Computed values

r2SCAN+rVV10 gives vacancy-ordered double perovskite Rb2HfBr6 (Fm-3m) a unit cell volume of 1180 Å³, a number of atoms in the cell of 36 and a volume per atom of 32.79 Å³.
r²SCAN gives GdCrB4 (Pbam, no. 55) a conventional cell volume of 240.2 Å³, a number of formula units Z of 4 and a volume per atom of 10.01 Å³.
PET-OMat-S (machine-learned potential) predicts that Ni3CoAl6 (P3m1, no. 156) has a unit cell volume (10 atoms) of 137.7 Å³ and a volume per atom of 13.77 Å³.
r2SCAN+rVV10 gives Cs3La2ScSe6 (C2/m, no. 12) a unit cell volume of 800.9 Å³, a number of atoms in the cell of 24 and a volume per atom of 33.37 Å³.
GGA-PBEsol predicts that NbMoCSi (P3m1) has a cell volume V (4 atoms) of 51.80 Å³.
GGA-PBEsol gives MgZnF2 (R-3m) a volume of the conventional unit cell (hexagonal axes) of 197.9 Å³ and a number of atoms in the cell of 12.
SevenNet-0+D3(BJ) (machine-learned potential) gives Ag2Al2Se3Te (C2, no. 5) a volume of the conventional unit cell (16 atoms) of 410.7 Å³.
DFT-LDA predicts that L12 YIn3 has a unit-cell volume of 91.76 Å³, a number of formula units Z of 1 and a volume per atom of 22.94 Å³.